Calculated properties

With PET-MAD-S 1.6+D3(BJ) (machine-learned potential), we obtain for Hg4MgSSe4 (Imm2) a unit cell volume (20 atoms) of 555.6 Å³. With DFT (r2SCAN), we obtain for Au7Pd2P (P-6m2) a unit cell volume of 168.8 Å³, a number of atoms in the cell of 10 and a volume per atom of 16.88 Å³. Calculations on wurtzite GaAs with PET-MAD-S 1.6+D3(BJ) (machine-learned potential) yield a unit cell volume (Z = 2) of 89.86 Å³ and a volume per atom of 22.46 Å³. With DFT (r2SCAN), we obtain for Ni14MoSi (P4/mmm) a unit cell volume (16 atoms) of 172.5 Å³.